Simulation summary

Within PET-MAD-S 1.6 (machine-learned potential), ZnMgSrGe$_2$ in I-4m2, #119 is found to have a conventional cell volume (Z = 2) of 216.8 Å³.
Within DFT-PBEsol, Ge$_{4}$S$_{2}$SeTe in Pm is found to have a conventional cell volume of 178.4 Å³ and a number of formula units Z of 1.
Within MACE-MPA-0 (machine-learned potential), ScInN2 in P4/mmm is found to have a conventional cell volume of 49.01 Å³, a number of atoms in the cell of 4 and a volume per atom of 12.25 Å³.
AlNi$_5$ in P-62m, #189 was studied in MACE-MPA-0 (machine-learned potential), where its conventional cell volume equals 67.20 Å³ and its number of formula units Z equals 1.
Within DFT-PBE, Pb in Im-3m, #229 is found to have a conventional cell volume (2 atoms) of 63.53 Å³.
Within DFT-PBEsol, A15 AuTa$_3$ is found to have a conventional cell volume of 138.7 Å³ and a number of formula units Z of 2.
Sn$_4$Ir$_3$ in C2/m, #12 was studied in PET-OMAD-S (machine-learned potential), where its conventional cell volume (Z = 2) equals 276.7 Å³.
TiNiIrSn in I-4m2 was studied in hybrid DFT (HSE06), where its conventional cell volume (Z = 2) equals 121.1 Å³.
In$_4$Sb$_3$ in R3m, #160 was studied in r2SCAN+rVV10, where its conventional cell volume (hexagonal axes, 21 atoms) equals 678.9 Å³ and its volume per atom equals 32.33 Å³.
Within r2SCAN+rVV10, SiSe in Cmc21 is found to have a conventional cell volume (Z = 4) of 195.3 Å³.
In$_4$As$_3$Sb in R3m, #160 was studied in optPBE-vdW, where its conventional cell volume (hexagonal axes) equals 761.9 Å³, its number of formula units Z equals 3 and its volume per atom equals 31.75 Å³.
Within DFT-PBEsol, beta′-MoO$_3$ is found to have a conventional cell volume of 436.0 Å³, a number of atoms in the cell of 32 and a volume per atom of 13.63 Å³.
HgAu$_2$Sc$_3$ in P4/mmm, #123 was studied in hybrid DFT (HSE06), where its conventional cell volume (Z = 1) equals 121.3 Å³.
Within SevenNet-l3i5 (machine-learned potential), Zn$_2$Mg$_2$OF$_6$ in Pmmn, #59 is found to have a conventional cell volume of 245.3 Å³, a number of atoms in the cell of 22 and a volume per atom of 11.15 Å³.
GaAs in P6$_3$/mmc, #194 was studied in GFN1-xTB (tight binding), where its conventional cell volume (4 atoms) equals 79.25 Å³.
Within DFT (r2SCAN), SmCsSiS$_4$ in P2$_1$2$_1$2$_1$, #19 is found to have a conventional cell volume (Z = 4) of 779.5 Å³.
AlSc$_4$N$_5$ in C2/m, #12 was studied in DFT (r2SCAN), where its conventional cell volume equals 216.0 Å³, its number of formula units Z equals 2 and its volume per atom equals 10.80 Å³.
Cs$_6$Fr$_2$Te$_3$Se in Fmm2, #42 was studied in DFT (r2SCAN), where its conventional cell volume (48 atoms) equals 2793 Å³.
Within r2SCAN+U, Ti$_2$O$_3$ in Cmcm, #63 is found to have a conventional cell volume of 218.8 Å³ and a number of formula units Z of 4.
Within DFT (r2SCAN), Sn$_2$RbGe$_3$ in C2/m, #12 is found to have a conventional cell volume (24 atoms) of 659.8 Å³.
CdYCsBr$_6$ in P312, #149 was studied in hybrid DFT (HSE06), where its conventional cell volume equals 374.3 Å³, its number of formula units Z equals 1 and its volume per atom equals 41.59 Å³.
Within PET-MAD-S 1.6 (machine-learned potential), WGe in P2$_1$3, #198 is found to have a conventional cell volume (8 atoms) of 122.7 Å³ and a volume per atom of 15.34 Å³.
Within DFT-PBE, PbSiGe$_2$ in P3m1, #156 is found to have a conventional cell volume (4 atoms) of 109.4 Å³ and a volume per atom of 27.35 Å³.
Within DFT (r2SCAN), ZrLaNO$_2$ in Pmma, #51 is found to have a conventional cell volume of 144.5 Å³ and a number of atoms in the cell of 10.